Computed values

With r2SCAN+rVV10 shifted to the HSE06 gap, we obtain for Cs₂LiPS₄ (Fddd, #70) a static refractive index n(0) of 1.92, an ion-clamped dielectric constant of 3.68, an index of refraction at 589 nm of 1.97, a long-wavelength birefringence of 0.029, a 589 nm birefringence of 0.032 and an Abbe number (νd) of 25. With r2SCAN shifted to the HSE06 gap, we obtain for SrMg₂(PO₄)₂ (P3̄, #147) a static refractive index n(0) of 1.53, an ion-clamped dielectric constant of 2.34, an index of refraction at 589 nm of 1.54, a long-wavelength birefringence of 0.004, a 589 nm birefringence of 0.004 and an Abbe number (νd) of 78. Calculations on K4AtBr3 (Cmmm) with r2SCAN shifted to the HSE06 gap+SOC yield a static refractive index n(0) of 1.68, an ion-clamped dielectric constant of 2.82, an index of refraction at 589 nm of 1.72, a long-wavelength birefringence of 0.003, a 589 nm birefringence of 0.004 and an Abbe number (νd) of 26. Calculations on Pb₈Zr₅Ti₃O₂₄ (Pm, #6) with r2SCAN shifted to the HSE06 gap yield a static refractive index n(0) of 2.34, an ion-clamped dielectric constant of 5.50, an index of refraction at 589 nm of 2.43, a long-wavelength birefringence of 0.052, a 589 nm birefringence of 0.062 and an Abbe number (νd) of 21. With r2SCAN+rVV10 shifted to the HSE06 gap, we obtain for C₉H₇N₃O (C2/c, #15) a static refractive index n(0) of 1.86, an ion-clamped dielectric constant of 3.45, an index of refraction at 589 nm of 1.93, a long-wavelength birefringence of 0.592, a 589 nm birefringence of 0.700 and an Abbe number (νd) of 14. Calculations on CaS2 (I4/mcm) with r2SCAN shifted to the HSE06 gap yield a static refractive index n(0) of 2.35, an ion-clamped dielectric constant of 5.51, an index of refraction at 589 nm of 2.46, a long-wavelength birefringence of 0.309, a 589 nm birefringence of 0.356 and a photon energy at which the direct absorption coefficient reaches 1 μm⁻¹ of 3.24 eV. Calculations on KNa2CuF8 (P-1) with r2SCAN shifted to the HSE06 gap yield a static refractive index n(0) of 1.81, an ion-clamped dielectric constant of 3.27, a long-wavelength birefringence of 0.344, a 589 nm birefringence of 1.788, a photon energy at which the direct absorption coefficient reaches 1 μm⁻¹ of 1.99 eV and a calculated absorption edge offset above Eg of 0.01 eV. With r2SCAN+rVV10 shifted to the HSE06 gap, we obtain for BaAg₂Te₂Se₆ (P1̄, #2) a static refractive index n(0) of 4.04, an ion-clamped dielectric constant of 16.3, an index of refraction at 589 nm of 4.79, a long-wavelength birefringence of 0.917, a 589 nm birefringence of 0.533 and a photon energy at which the direct absorption coefficient reaches 1 μm⁻¹ of 1.51 eV. With r2SCAN shifted to the HSE06 gap, we obtain for LaHgO₂Cl (P2₁/m, #11) a static refractive index n(0) of 2.02, an ion-clamped dielectric constant of 4.08, an index of refraction at 589 nm of 2.07, a long-wavelength birefringence of 0.143, a 589 nm birefringence of 0.157 and an Abbe number (νd) of 31. With r2SCAN shifted to the HSE06 gap, we obtain for NaPdIO6 (P-31c) a static refractive index n(0) of 2.16, an ion-clamped dielectric constant of 4.65, an index of refraction at 589 nm of 2.27, a long-wavelength birefringence of 0.314, a 589 nm birefringence of 0.386 and an Abbe number (νd) of 13. Calculations on BeInF₃ (Pnma, #62) with r2SCAN shifted to the HSE06 gap yield a static refractive index n(0) of 1.86, an ion-clamped dielectric constant of 3.47, an index of refraction at 589 nm of 1.97, a long-wavelength birefringence of 0.256, a 589 nm birefringence of 0.381 and an Abbe number (νd) of 9.6. Calculations on YNb₆Cl₁₈ (R3̄, #148) with r2SCAN+rVV10 shifted to the HSE06 gap yield a static refractive index n(0) of 2.44, an ion-clamped dielectric constant of 5.97, an index of refraction at 589 nm of 2.60 and a long-wavelength birefringence of 0.004. Calculations on C19H12N2O2 (C2221) with r2SCAN+rVV10 shifted to the HSE06 gap yield a static refractive index n(0) of 1.87, an ion-clamped dielectric constant of 3.50, an index of refraction at 589 nm of 1.94, a long-wavelength birefringence of 0.390, a 589 nm birefringence of 0.454 and an Abbe number (νd) of 16. Calculations on C22H16Cd3N30S6 (P-1) with r2SCAN+rVV10 shifted to the HSE06 gap yield a static refractive index n(0) of 1.80, an ion-clamped dielectric constant of 3.25, an index of refraction at 589 nm of 1.84, a long-wavelength birefringence of 0.148, a 589 nm birefringence of 0.161 and an Abbe number (νd) of 29. With r2SCAN+rVV10 shifted to the HSE06 gap, we obtain for K₂EuSiSe₅ (P2₁/c, #14) a static refractive index n(0) of 2.31, an ion-clamped dielectric constant of 5.34, an index of refraction at 589 nm of 2.80, a long-wavelength birefringence of 0.426, a 589 nm birefringence of 0.631 and a photon energy at which the direct absorption coefficient reaches 1 μm⁻¹ of 2.01 eV. Calculations on Sr₂FeAsO₆ (Fm3̄m, #225) with r2SCAN+U shifted to the HSE06 gap yield a static refractive index n(0) of 2.08, an ion-clamped dielectric constant of 4.32, an index of refraction at 589 nm of 2.15, an Abbe number (νd) of 18, a photon energy at which the direct absorption coefficient reaches 1 μm⁻¹ of 3.51 eV and a calculated absorption edge offset above Eg of 0.22 eV. Calculations on KHgSbS₃ (C2/c, #15) with r2SCAN+rVV10 shifted to the HSE06 gap yield a static refractive index n(0) of 2.47, an ion-clamped dielectric constant of 6.12, an index of refraction at 589 nm of 2.68, a long-wavelength birefringence of 0.145, a 589 nm birefringence of 0.140 and an Abbe number (νd) of 8.0. Calculations on K3LaU2Te6 (C2/m) with r2SCAN+rVV10 shifted to the HSE06 gap yield a static refractive index n(0) of 2.56, an ion-clamped dielectric constant of 6.57, an index of refraction at 589 nm of 2.41, a long-wavelength birefringence of 0.395, a 589 nm birefringence of 0.050 and a photon energy at which the direct absorption coefficient reaches 1 μm⁻¹ of 1.39 eV. Calculations on HgB₂C₈N₈ (P3̄m1, #164) with r2SCAN+rVV10 shifted to the HSE06 gap yield a static refractive index n(0) of 1.62, an ion-clamped dielectric constant of 2.62, an index of refraction at 589 nm of 1.64, a long-wavelength birefringence of 0.003, a 589 nm birefringence of 0.004 and an Abbe number (νd) of 48. With r2SCAN shifted to the HSE06 gap, we obtain for GaGeO3 (P-31m) a static refractive index n(0) of 1.87, an ion-clamped dielectric constant of 3.50, an index of refraction at 589 nm of 1.91, a long-wavelength birefringence of 0.040, a 589 nm birefringence of 0.059 and an Abbe number (νd) of 33. Calculations on Ba3Y2O5Br2 (I4/mmm) with r2SCAN shifted to the HSE06 gap yield a static refractive index n(0) of 1.90, an ion-clamped dielectric constant of 3.61, an index of refraction at 589 nm of 1.93, a long-wavelength birefringence of 0.010, a 589 nm birefringence of 0.011 and an Abbe number (νd) of 39. Calculations on Ce2InBr8 (C2/m) with r2SCAN+U shifted to the HSE06 gap yield a static refractive index n(0) of 2.47, an ion-clamped dielectric constant of 6.10, an index of refraction at 589 nm of 2.02, a long-wavelength birefringence of 0.570, a 589 nm birefringence of 0.307 and a photon energy at which the direct absorption coefficient reaches 1 μm⁻¹ of 0.89 eV. Calculations on ScMoO4Br (C2/m) with r2SCAN shifted to the HSE06 gap yield a static refractive index n(0) of 1.94, an ion-clamped dielectric constant of 3.75, an index of refraction at 589 nm of 2.00, a long-wavelength birefringence of 0.040, a 589 nm birefringence of 0.044 and an Abbe number (νd) of 21. With r2SCAN shifted to the HSE06 gap, we obtain for Y2IrO6 (P21/c) a static refractive index n(0) of 2.42, an ion-clamped dielectric constant of 5.86, an index of refraction at 589 nm of 3.08, a long-wavelength birefringence of 0.054, a 589 nm birefringence of 0.508 and a photon energy at which the direct absorption coefficient reaches 1 μm⁻¹ of 1.97 eV.